r2SCAN+rVV10 predicts that cubic CaTe(100) on a marcasite-type OsSb₂(110) substrate has a work of separation W_sep of 0.525 J m⁻², a shortest nearest-neighbor distance across the interface of 3.10 Å and an interface dipole barrier of -0.401 eV. r2SCAN+rVV10 gives Ag(111) on MoN(0001) (δ-MoN structure) a work of separation W_sep of 1.76 J m⁻², an adhesion work (no more than twice the surface energy of the metal) of 1.76 J m⁻², a contact angle θ of 65 ° and an equilibrium interfacial distance d0 of 1.74 Å.